Within r²SCAN, VCuS₂ (R3m, no. 160) is found to have a quadrupole coupling size (V) of 3.78 MHz and a highest NQR line (V) of 0.784 MHz.
RbCrVS3 (P21/m) was studied in r²SCAN, where its quadrupole coupling size (Cr) equals 8.05 MHz, its highest NQR line (Cr) equals 4.35 MHz, its field gradient Vzz (V) equals 3.04 ×10²¹ V/m², its field gradient's asymmetry (V) equals 0.30, its quadrupole coupling size (V) equals 3.82 MHz and its highest NQR line (V) equals 0.812 MHz.
TiTaAl (Pnma) was studied in r²SCAN, where its quadrupole coupling size (Ta) equals 512 MHz, its highest NQR line (Ta) equals 108 MHz, its field gradient Vzz (Al) equals 1.53 ×10²¹ V/m², its field gradient's asymmetry (Al) equals 0.43, its quadrupole coupling size (Al) equals 5.42 MHz and its highest NQR line (Al) equals 1.57 MHz.
Within r2SCAN+rVV10, RbGaZrCl6 (P-31c) is found to have a quadrupole coupling size (Ga) of 4.00 MHz, a highest NQR line (Ga) of 2.00 MHz, a field gradient Vzz (Zr) of 0.143 ×10²¹ V/m², a field gradient's asymmetry (Zr) of 0.00, a quadrupole coupling size (Zr) of 0.608 MHz and a highest NQR line (Zr) of 0.182 MHz.
Within r²SCAN, Sr2Pd6In (C2/m) is found to have a quadrupole coupling size (In) of 261 MHz and a highest NQR line (In) of 43.5 MHz.
Within r²SCAN, YHfCu2Ga2 (P-6m2) is found to have a quadrupole coupling size (Ga) of 41.0 MHz and a highest NQR line (Ga) of 20.5 MHz.
Within r²SCAN, BaCu2Sn (P63/mmc) is found to have a quadrupole coupling size (Cu) of 32.3 MHz and a highest NQR line (Cu) of 16.1 MHz.
Within r²SCAN, Cu₂Ir₃Sr (P6/mmm, no. 191) is found to have a quadrupole coupling size (Cu) of 23.8 MHz and a highest NQR line (Cu) of 11.9 MHz.